First-principles data

Mg7In (Fm-3m) by PET-MAD-S 1.6 (machine-learned potential) → ΔEf -0.05 eV atom⁻¹